Calculated properties

LiSr2ReN4 in P21/m; DFT-r2SCAN; gap slope with pressure 1.5 meV/GPa; computed gap slope with log volume -0.12 eV; computed least direct gap slope with log volume -0.44 eV; hydrostatic bulk modulus 81.8 GPa
ZrIn in P4/mmm; DFT-r2SCAN; shear modulus 55.0 GPa; Young's modulus 140 GPa; Poisson ratio 0.27; density 7.80 g/cm³; hydrostatic bulk modulus 101 GPa; universal anisotropy index 0.85
CaAgCoF6 in Cc; r2SCAN+U; computed least direct gap 0.80 eV
InAlP2 in I-42d; optB88-vdW; formation energy -0.5 eV per atom
monoclinic Mg$_{2}$MnSc$_{2}$S$_{6}$ in C2/m, No. 12; DFT-r2SCAN; elastic constant (C11) 142 GPa; elastic constant (C12) 36.0 GPa; elastic constant (C13) 40.7 GPa; elastic constant (C22) 117 GPa; elastic constant (C23) 33.4 GPa; elastic constant (C33) 127 GPa
monoclinic Bi$_{2}$NiF$_{8}$ in C2/m, No. 12; r2SCAN+U+rVV10 (remark: has imaginary modes; without LO-TO splitting); highest zone-center phonon 433 cm⁻¹
glassy O$_{0.7143}$Nb$_{0.2857}$, $\mathrm{C_{O}}$ center, averaged over sites; DFT-r2SCAN (remark: the same calculation in HSE06 failed its lab check; a learned potential made the glass); transition level above valence band (+1/-2) 2.73 eV
tetragonal LiHg$_{2}$AlS$_{4}$ in I$\bar{4}$, No. 82; r2SCAN shifted to the HSE06 gap; refractive index at 589 nm (across c) 2.59; refractive index at 589 nm (along c) 2.52
tetragonal AgCd$_{2}$GaS$_{4}$ in I$\bar{4}$2m, No. 121, $\mathrm{Ag_{Cd}}$ center, defect formation energy minimized over growth conditions; r2SCAN with HSE06 band edges; formation energy with Fermi level in mid gap 0.34 eV
AlN(10$\bar{1}$0)/Ag$_{2}$O(100) heterojunction; r2SCAN+rVV10 with HSE06 band edges; valence offset (film less substrate) -0.39 eV; conduction offset (film less substrate) 4.23 eV
monoclinic Pd$_{2}$ZrTe$_{3}$ in P2$_{1}$/m, No. 11; r2SCAN+rVV10; permittivity at 633 nm (ε1) 8.2; permittivity at 633 nm (ε2) 6.5
Be4WO7 in F-43m; DFT-r2SCAN; cohesive energy with spin-orbit coupling 6.27 eV/atom
monoclinic Yb$_{2}$AmNbO$_{6}$ in Pc, No. 7; DFT-r2SCAN; magnetic moment 0.6 μB per atom
hexagonal Sr$_{2}$CaSi$_{6}$ in P6/mmm, No. 191; DFT-r2SCAN; absorption of a small sphere in water (400 to 700 nm) 26 μm²/μm³; absorption of a small sphere in water (700 to 1350 nm) 6.1 μm²/μm³
Pa2InSb3 in P-4m2; r2SCAN+rVV10; colour CIELAB (L*) 77; colour CIELAB (a*) 3; colour CIELAB (b*) 2; colour CIELAB (C*) 3
monoclinic SrAu$_{7}$In$_{2}$Si$_{2}$ in C2/m, No. 12; DFT-r2SCAN; states at the Fermi level per eV per atom of its element (Sr 4d) 0.47; states at the Fermi level per eV per atom of its element (Au 5d) 0.078; states at the Fermi level per eV per atom of its element (In 5s) 0.13; states at the Fermi level per eV per atom of its element (In 5p) 0.56; states at the Fermi level per eV per atom of its element (Si 3p) 0.28
Sc4Au4Cu3Ag in I4mm; r2SCAN+SOC; formation energy -0.6 eV per atom
Sr5Co2N4 in P4/ncc; DFT-r2SCAN; mean Bader basin volume (Sr) 20.7 Å³; mean Bader basin volume (Co) 23.9 Å³; mean Bader basin volume (N) 20.0 Å³
Fm-3m Co2MnSn(110) on Fd-3m La2Hf2O7(110); r2SCAN+rVV10 (remark: this method failed a lab check: work of separation); work of separation 0.80 J/m²
tetragonal Zn$_{3}$BeS$_{4}$ in I$\bar{4}$2m, No. 121, n-type carriers; HSE06 + spin-orbit coupling; highest power factor over relaxation time (with a coefficient of at least 100 microvolt per K, 300 K) 2.0 ×10¹⁰ W/(m K² s); highest power factor over relaxation time (with a coefficient of at least 100 microvolt per K, 600 K) 14 ×10¹⁰ W/(m K² s)
triclinic KAg$_{2}$IrBr$_{8}$ in P$\bar{1}$, No. 2; r2SCAN+rVV10; volume 28 Å³ per atom
In2Te2S in I41md; GW (G0W0@r2SCAN); computed band gap 2.3 eV
cubic Fr$_{2}$KLaI$_{6}$ in Fm$\bar{3}$m, No. 225; r2SCAN+rVV10; energy above hull 53 meV/atom; density 4.40 g/cm³; formation energy with spin-orbit coupling -1.695 eV/atom
tetragonal Cd$_{4}$BeS$_{5}$ in I$\bar{4}$m2, No. 119; DFT-PBEsol; elastic constant C13 59.56 GPa; elastic constant C33 93.67 GPa; elastic constant C44 28.17 GPa; Poisson's ratio (Hill average) 0.356; longitudinal speed of sound in a polycrystal 4.549 km/s; transverse speed of sound in a polycrystal 2.152 km/s